Simulation summary

vdW-DF2 run on orthorhombic Cu₃LaPtY₃ (Pmm2, No. 25) finished: unit cell volume = 191.5 Å³, number of formula units Z = 1, volume per atom = 23.93 Å³
r2SCAN+rVV10 run on monoclinic Li₂NiP₂ (P2₁/c, No. 14) finished: cell volume = 134.1 Å³, number of formula units Z = 2
HSEsol run on tetragonal Mg₂PoTe (I4̄2d, No. 122) finished: unit cell volume = 553.8 Å³, number of formula units Z = 4, volume per atom = 34.61 Å³
r2SCAN+rVV10 run on alpha-tin monoselenide (Pnma, No. 62) finished: unit cell volume = 218.5 Å³, number of atoms in the cell = 8, volume per atom = 27.31 Å³
PET-OMat-S (machine-learned potential) run on tetragonal Ge₄PbSi₂Sn (I4̄, No. 82) finished: conventional cell volume = 418.5 Å³, number of formula units Z = 2, volume per atom = 26.16 Å³
SevenNet-0 (machine-learned potential) run on monoclinic AlAs₂Ga₃Sb₂ (Cm, No. 8) finished: conventional cell volume = 428.1 Å³, number of formula units Z = 2
SevenNet-0 (machine-learned potential) run on rhombohedral CoNi₃Pd₄ (R3̄m, No. 166) finished: unit cell volume (hexagonal axes, Z = 3) = 322.2 Å³, volume per atom = 13.43 Å³
PBEsol+D3 run on hexagonal Ba₂GeSiZn₂ (P6̄m2, No. 187) finished: unit-cell volume = 154.4 Å³, number of formula units Z = 1, volume per atom = 25.73 Å³
r2SCAN meta-GGA run on Heusler Pd2HfAl (Fm-3m) finished: volume of the unit cell (16 atoms) = 260.5 Å³, volume per atom = 16.28 Å³
DFT (PBE) run on monoclinic Bi₃Mn₂Rh₂Sb (Pm, No. 6) finished: cell volume (8 atoms) = 177.3 Å³
r2SCAN+rVV10 run on monoclinic As₄Ba₃Ca₂ (C2/m, No. 12) finished: unit-cell volume (18 atoms) = 580.7 Å³
SOGGA run on monoclinic AlCd₂Ir₂Sn₃ (Cm, No. 8) finished: cell volume = 310.3 Å³, number of atoms in the cell = 16, volume per atom = 19.39 Å³
HSE06 hybrid DFT run on monoclinic tellurium dioxide (C2, No. 5) (remark: doubtful: it relaxed to a cell whose proportions differ from the given one's by over 8%) finished: cell volume (12 atoms) = 194.5 Å³, volume per atom = 16.21 Å³
TM run on stishovite (silica) finished: cell volume V = 47.15 Å³, number of atoms in the cell = 6, volume per atom = 7.859 Å³
r2SCAN+D4 run on trigonal Co₃I₂Te₄ (P3̄m1, No. 164) finished: unit cell volume (Z = 1) = 219.2 Å³
r2SCAN meta-GGA run on trigonal AuCuNi₂Sn₄ (P3̄m1, No. 164) finished: unit cell volume (8 atoms) = 149.0 Å³
r2SCAN meta-GGA run on tetragonal SiVZr (I4/mmm, No. 139) finished: conventional cell volume = 196.1 Å³, number of formula units Z = 4, volume per atom = 16.34 Å³
DFT-LDA run on tetragonal Ag₂CsSbTe₄ (I4̄2m, No. 121) finished: unit cell volume (16 atoms) = 563.4 Å³
DFT (PBEsol) run on orthorhombic Ge₄Si₃Sn (Pmm2, No. 25) finished: conventional cell volume = 182.6 Å³, number of formula units Z = 1
r2SCAN meta-GGA run on tetragonal PtRu₂Sc₃ (P4/mmm, No. 123) finished: unit cell volume = 99.96 Å³, number of atoms in the cell = 6
r2SCAN+rVV10 run on Ba4AlAs4 (P42/nmc) finished: volume of the conventional unit cell = 602.6 Å³, number of atoms in the cell = 18
r2SCAN meta-GGA run on rhombohedral Cu₂In₃Sn (R3m, No. 160) finished: conventional cell volume (hexagonal axes) = 379.6 Å³, number of formula units Z = 3
WC run on cubic GeO₆PbRuTa (F4̄3m, No. 216) finished: unit-cell volume = 495.6 Å³, number of formula units Z = 4, volume per atom = 12.39 Å³
EAM (force field) run on Ag4Cu3Pd3 (Cmmm) finished: unit-cell volume = 298.7 Å³, number of atoms in the cell = 20
HSE06 hybrid DFT run on tetragonal F₂Fe₂OS₂Sr₂ (I4/mmm, No. 139) finished: volume of the unit cell = 296.8 Å³, number of formula units Z = 2, volume per atom = 16.49 Å³
r2SCAN meta-GGA run on RuPt8 (I4/mmm) finished: unit cell volume = 271.7 Å³, number of formula units Z = 2
r2SCAN meta-GGA run on tetragonal CuLi₅O₂Te (P4/mmm, No. 123) finished: unit cell volume (9 atoms) = 130.1 Å³, volume per atom = 14.46 Å³
r2SCAN meta-GGA run on Mo2As2P (Cm) finished: cell volume (Z = 4) = 340.6 Å³
PBE+D3(BJ) run on CuGaBr4 (C2/m) finished: unit-cell volume (Z = 2) = 297.6 Å³
vdW-DF run on rhombohedral LaNiPdZn (R3m, No. 160) finished: cell volume V (hexagonal axes, Z = 3) = 245.8 Å³, volume per atom = 20.48 Å³
r2SCAN+rVV10 run on AuCAs (P-1) finished: unit cell volume = 1186 Å³, number of atoms in the cell = 72, volume per atom = 16.47 Å³
PET-OMAD-S (machine-learned potential) run on tetragonal HgLuSn₂ (P4/nmm, No. 129) finished: unit cell volume (8 atoms) = 187.2 Å³